First-principles data

At the LDA level, Al1 Pt5 (space group Cmmm) (remark: doubtful: it includes the strain energy of another functional's geometry) shows an E_f of -0.47 eV atom⁻¹.
According to SCAN+rVV10, Al13 C2 (space group R3̄m) has a V/N of 20.4 Å³/atom.
At the r2SCAN level, HfNi2Cu (space group Pmmn) shows a zz component of the Hf electric-field-gradient tensor in its principal axis system of 5.71 ×10²¹ V/m², a ηQ(Hf) of 0.14, a Hf quadrupolar coupling constant CQ (absolute value) of 465 MHz, a Hf NQR frequency ν_NQR (highest line) of 99.5 MHz, a zz component of the Ni electric-field-gradient tensor in its principal axis system of -0.81 ×10²¹ V/m² and a ηQ(Ni) of 0.73.
According to r2SCAN, Au6 Hf1 Zr1 (space group Pmm2) has an ε1 at 633 nm of 1.4 and an imaginary permittivity ε″ at 633 nm of 17.